{"formula": "BaTe2F10", "sg": "C2/c", "case": "interstitial F", "xc": "r2SCAN+rVV10 with HSE06 band edges", "(0/1-) CTL above the VBM [eV]": 3.12, "(0/1-) CTL below the CBM [eV]": 3.44}
{"formula": "2H-WS2", "case": "hydrogen interstitial next to the hydrogen interstitial", "xc": "HSE", "association energy (H_i^× + H_i^× → (H_i-H_i)^×, isolated defects minus complex) [eV]": 2.81}
{"formula": "Sr2RhCu", "sg": "Amm2", "xc": "r²SCAN", "n(Rh 4d) per atom summed over filled states": 9.0, "occupied Rh 4d band centre relative to E_F [eV]": -1.55, "n(Cu 3d) per atom summed over filled states": 9.8, "occupied Cu 3d band centre relative to E_F [eV]": -2.85}
{"formula": "monoclinic ZrO2", "sg": "#14", "case": "gallium atom occupying a zirconium lattice site", "xc": "PBE0", "(0/1-) CTL above the VBM [eV]": 1.17}